First-principles data

We ran optB88-vdW on a (100) slab of SrMg2Zn2 (I4/mmm, tetragonal) (slab thickness = 8.8 Å) (remark: doubtful: it includes the strain energy of another functional's geometry) and found that its surface energy per unit area is 0.80 J/m².
When Sr2Ga2O5 (Pbca, orthorhombic) is calculated with r2SCAN meta-GGA, the average Bader charge of Sr is 1.61 e, the average Bader charge of Ga is 1.88 e and the average Bader charge of O is -1.40 e.
We ran r2SCAN meta-GGA on Ba5Ti2N6 (P-1) and found that its vibrational Helmholtz free energy at 50 K is 49 meV per atom, its vibrational Helmholtz free energy at 100 K is 45 meV per atom, its vibrational Helmholtz free energy at 200 K is 28 meV per atom, its vibrational Helmholtz free energy at 298 K is 3 meV per atom, its vibrational Helmholtz free energy at 600 K is -115 meV per atom and its vibrational Helmholtz free energy at 1000 K is -328 meV per atom.
We ran r2SCAN with HSE06 band edges on a cobalt substitutional on tantalum in M-YTaO4 (in the growth environment that most promotes this defect) and found that its charge-state +3 formation energy (E_F at the VB maximum) is -0.16 eV, its charge-state +1 formation energy (E_F at the VB maximum) is 1.66 eV, its charge-state 0 formation energy (E_F at the VB maximum) is 2.64 eV, its charge-state -1 formation energy (E_F at the VB maximum) is 4.00 eV and its charge-state -2 formation energy (E_F at the VB maximum) is 6.46 eV.
When Pnma MoO3(100) on a Fm-3m Rb2SnCl6(111) substrate is calculated with r2SCAN+rVV10, the W_sep is 0.16 J/m², the minimum interfacial distance is 2.99 Å and the potential step due to the interface dipole is 0.07 eV.
When SrLaAgIn (F-43m, cubic) is calculated with r2SCAN meta-GGA, the ε′(633 nm) is -2.7 and the imaginary part of the dielectric function at 633 nm is 20.
When Sr3Bi2 (I-42d, tetragonal) is calculated with r2SCAN+rVV10, the atomic volume is 39.4 Å^3/atom.
We ran DFT (PBEsol) on MgHgZn2Se4 (I-42m, tetragonal) (remark: without LO-TO splitting) and found that its ω_max(Γ) is 303 cm^-1.
When CuHg(SeO3)2 (P2_1/c, monoclinic) is calculated with LAK, the spin moment at the Cu site is 0.71 μ_B.
We ran r2SCAN meta-GGA on SrCa3Mg3 (Cmmm, orthorhombic) and found that its atomic volume is 36.1 Å^3/atom.
When Hf2Co2Ni (Immm, orthorhombic) is calculated with r2SCAN meta-GGA, the largest magnetic moment from the spin density integrated over an atomic sphere is 0.72 μ_B.
We ran r2SCAN+rVV10 on Tl2TeSe3 (C2/c) and found that its electronic density of states N(E_F) with SO coupling is 0.03 per eV per atom.
When LaRhSn3 (P2/m, monoclinic) is calculated with r2SCAN meta-GGA, the σ_abs/V for a small spherical nanoparticle in water at λ = 400–700 nm is 14 μm²/μm³ and the σ_abs/V for a small spherical nanoparticle in water at λ = 700–1350 nm is 6.8 μm²/μm³.
We ran r2SCAN meta-GGA on Cu3TiS4 (I-42m, tetragonal) and found that its shear modulus of elasticity is 14.8 GPa, its elastic modulus (E) is 41.9 GPa, its ν is 0.42, its mass per unit volume is 4.14 g/cm³, its bulk modulus is 85.0 GPa and its universal elastic anisotropy index is 0.48.
We ran HISS on Sc2TiSe4 (Cmmm, orthorhombic) and found that its highest spin moment of any atom is 1.198 μ_B.
We ran DFT (PBEsol) on a neutral silicon vacancy in Sc6PdSi2 (P31m, trigonal) (27-atom cell, chemical potentials of the pure elements) and found that its formation energy E_f is 2.54 eV.